Simulation summary

| crystal | symmetry | system | functional | remark | result |
|---|---|---|---|---|---|
| NbSbTe | P4/nmm, No. 129 | constrained to the PuSbTe lattice | GGA-PBEsol | - | density of states within about 0.2 eV of the Fermi level 1.072 states/eV per atom |
| Y₂CmN₃ | P3̄m1, No. 164 | - | r²SCAN | - | sizes of spin moments (with spin-orbit coupling, Cm) 6.27 μB; net spin moment (with spin-orbit coupling) 6.82 μB per formula unit |
| KNb2PS10 | Pca21 | - | r2SCAN + SOC | - | valence spin splitting 0.00 meV; conduction spin splitting 2 meV |
| Mg₂TiZn₃ | P4/mmm, No. 123 | - | r²SCAN | - | permittivity at 633 nm (ε1) -4.6; permittivity at 633 nm (ε2) 25 |
| BaGa₄C₅ | P2₁/m, No. 11 | - | r2SCAN+rVV10 | - | energy of formation -0.20 eV per atom |
| PdHf3S6 | R-3 | - | r²SCAN | - | bulk over shear modulus 2.49; longitudinal sound speed 3.74 km/s; transverse sound speed 1.91 km/s; mean sound speed 2.14 km/s; Debye temperature 233 K; minimum lattice thermal conductivity 0.56 W/(m K) |
| ZnAl₄S₇ | Pmn2₁, No. 31 | 600 K | r2SCAN+rVV10 | - | median free path (heat carriers) 28 nm; median speed (heat carriers) 2.5 km/s; median lifetime (heat carriers) 8.7 ps |
| nowackiite (Cu₆Zn₃As₄S₁₂) | - | As on the Zn site (As_Zn), optimal growth conditions for forming the defect | r2SCAN with HSE06 band edges | further charges may be stable | formation energy with Fermi level in mid gap 1.48 eV |
| Tl₃ThNp₂Te₆ | C2/m, No. 12 | - | HSE | - | theoretical band gap 0.00 eV |
| ordered CaHf₀.₅Zr₀.₅Sb₀.₅P₁.₅ | Pm, No. 6 | biaxially strained by +1% in the (001) plane | HSE03+SOC | - | theoretical band gap 0.00 eV |
| Cu2In2Te3S | C2 | (110) surface, ending in Cu over Te, from the bulk band edges | r2SCAN+rVV10 | - | surface electron affinity 4.53 eV |
| ZnBeTe₂ | Pmn2₁, No. 31 | (1 0 0) facet, top layer ZnBeTe₂, then ZnBeTe₂, from the bulk band edges | r2SCAN+rVV10 | - | surface electron affinity 3.04 eV |
| FeNi₃P₂ | Ibam, No. 72 | - | r²SCAN | - | mean Bader charge (Fe) 0.24 e; mean Bader charge (Ni) 0.22 e; mean Bader charge (P) -0.45 e |
| Nb3TaRu4 | P4/mmm | - | MS-PBEl | doubtful: it includes the strain energy of another functional's geometry | energy of formation -0.27 eV per atom |
| LaNi2Cu3 | P6/mmm | - | r²SCAN | - | volume 14.7 Å³ per atom |
| huntite-type neodymium iron borate | - | 300 K | r2SCAN+U | - | lattice thermal conductivity 3.8 W/(m K); isotopically pure lattice thermal conductivity 3.8 W/(m K); lattice thermal conductivity in 100 nm grains 3.3 W/(m K); lattice thermal diffusivity 1.5 mm²/s; isochoric heat capacity 2.59 MJ/(m³ K); heat capacity weighted anharmonic linewidth percent of frequency 2.2 |
| La₃BeCrS₇ | P6₃, No. 173 | - | r²SCAN | - | electrons per atom (filled shells, La 5d) 1.7; electrons per atom (filled shells, La 4f) 0.2; band centre from the valence band top (filled shells, La 4f) -1.41 eV; electrons per atom (filled shells, Cr 3d) 4.7; band centre from the valence band top (filled shells, Cr 3d) -2.28 eV; electrons per atom (filled shells, S 3p) 4.7 |
| Y₂ZnS₄ | Pnma, No. 62 | N at the S position (N_S), 4c site (0.41, 0.25, 0.27), most favorable growth conditions for this defect | r2SCAN with HSE06 band edges | - | formation energy with Fermi level at valence band top (charge +2) 1.66 eV; formation energy with Fermi level at valence band top (charge 0) 2.40 eV; formation energy with Fermi level at valence band top (charge -1) 2.78 eV |
| UO₂(H₃PO₂)(H₂PO₂)₂ | P2₁2₁2₁, No. 19 | - | r²SCAN | - | bulk modulus 16 GPa |
| ZnScZr₂ | P4mm, No. 99 | - | GGA-PBEsol | - | lowest optical phonon at the zone centre (negative if imaginary) 98.02 cm⁻¹; resistivity from phonons at 300 K (in the basal plane) 77.45 μΩ cm; resistivity from phonons at 300 K (along c) 191.8 μΩ cm; electron-phonon coupling constant λ 0.564; electrons' mean free path at 300 K 2.246 nm |
| Sr3Cu2Fe2O5S2 | I4/mmm | - | r²SCAN | - | electron mass (in the ab plane) 14 m_e |
| K₃CeU₂S₆ | C2/m, No. 12 | - | r2SCAN+rVV10 | - | magnetisation 0.25 T |
| KGeVSe₃ | P2₁/m, No. 11 | - | r2SCAN+rVV10 | - | volume 25.0 Å³ per atom |
| ordered InAs₀.₅P₀.₅ | I4̄2d, No. 122 | - | r2SCAN+rVV10 with HSE06 band edges | - | p type limit above valence band -0.52 eV; n type limit below conduction band -1.02 eV |
| chalcopyrite silver gallium diselenide | I4̄2d, No. 122 | - | HSE06 + SOC | - | undoped Seebeck coefficient with scattering by density of states (900 K) -763 μV/K |
| Sr2MgAl3Ge4 | P-4m2 | - | r²SCAN | - | theoretical band gap 0.00 eV |
| K3Zn2O4 | C2/c | - | HSE | - | theoretical gap of one spin 4.40 eV |
| RbNaAg2Se2 | P-3m1 | - | r2SCAN+rVV10 | - | mean Bader basin volume (Rb) 27.4 Å³; mean Bader basin volume (Na) 8.9 Å³; mean Bader basin volume (Ag) 23.8 Å³; mean Bader basin volume (Se) 32.5 Å³ |
| HfS₂ (hafnium disulphide) | Pnma, No. 62 | - | r²SCAN | - | lattice thermal conductivity along a at 300 K by the Boltzmann equation in r2SCAN 3.09 W/(m K); lattice thermal conductivity along b at 300 K by the Boltzmann equation in r2SCAN 2.70 W/(m K); lattice thermal conductivity along c at 300 K by the Boltzmann equation in r2SCAN 1.83 W/(m K); free path beyond which half of the heat is carried at 300 K by the Boltzmann equation in r2SCAN 8.5 nm; mean lattice thermal conductivity with one isotope of each element at 300 K by the Boltzmann equation in r2SCAN 2.55 W/(m K); share of the heat-carrying phonons' scattering that is by four-phonon collisions at 300 K by the Boltzmann equation in r2SCAN 16.0 % |
| ordered V₅Ge₁.₅Si₁.₅ | Fmm2, No. 42 | - | r²SCAN | - | mean Bader charge (V) 0.75 e; mean Bader charge (Ge) -1.14 e; mean Bader charge (Si) -1.35 e |
| FeAlGe | P4/nmm, No. 129 | +4.5% shear, axes [110] and [001] | DFT-LDA | - | density of states within about 0.2 eV of the Fermi level 0.589 states/eV per atom |
| Fr₂RbAmCl₆ | Fm3̄m, No. 225 | - | r2SCAN+rVV10 | - | other spins edge below the valence band top 1.86 eV; other spins edge above the conduction band bottom 2.55 eV |